First-principles data

CaGa (Cmcm)
functional: r²SCAN+rVV10
cell volume V: 203.0 Å³
number of atoms in the cell: 8

Nd₈Cr₇SbO₂₄ (P-1)
functional: r²SCAN+U
cell volume V: 482.0 Å³
number of formula units Z: 1

lithium manganese oxide (LiMn₄O₈) (P2/m)
functional: r²SCAN+U
cell volume V (Z = 1): 126.9 Å³
volume per atom: 9.760 Å³

LiRhSe2 (P3m1)
functional: DFT-r2SCAN
cell volume V: 79.20 Å³
number of atoms in the cell: 4
volume per atom: 19.80 Å³

hafnium aluminum boride (Hf₃Al₄B₂) (R32)
functional: LAK
cell volume V (hexagonal axes): 415.6 Å³
number of formula units Z: 3

Sc₆CuIn₅ intermetallic (Cmmm)
functional: DFT-r2SCAN
cell volume V (24 atoms): 514.6 Å³
volume per atom: 21.44 Å³

V5Ru (Cmmm)
functional: DFT-r2SCAN
cell volume V: 157.7 Å³
number of formula units Z: 2

AgI₂Cl (Cm)
functional: r²SCAN+rVV10
cell volume V: 254.2 Å³
number of atoms in the cell: 8

α-Ti
functional: PET-OMAD-S (machine-learned potential)
cell volume V (2 atoms): 33.42 Å³
volume per atom: 16.71 Å³

MgHgSn₂AsP₃ (P1)
functional: DFT-HSE06
cell volume V (8 atoms): 206.1 Å³

CdAsS₂Br (C2/m)
functional: MACE-MPA-0 (machine-learned potential)
cell volume V: 508.6 Å³
number of formula units Z: 4

L12 TiCo3 (Pm-3m)
functional: DFT-r2SCAN
cell volume V (4 atoms): 46.16 Å³

barium phosphide (BaP₈) (P-1)
functional: DFT-r2SCAN
cell volume V (Z = 1): 207.0 Å³
volume per atom: 23.00 Å³

Ru5Ir (P-6m2)
functional: DFT (LDA)
cell volume V (6 atoms): 79.63 Å³
volume per atom: 13.27 Å³

Hg₄BrCl₅I₂ (Fmm2)
functional: PET-OMAD-S+D3(BJ) (machine-learned potential)
remark: doubtful: it relaxed to a cell whose proportions differ from the given one's by over 8%
cell volume V: 1352 Å³
number of formula units Z: 4
volume per atom: 28.16 Å³

aluminum gallium arsenide (Al₂GaAs₃) (Imm2)
functional: DFT-PBEsol
cell volume V: 275.9 Å³
number of atoms in the cell: 12
volume per atom: 22.99 Å³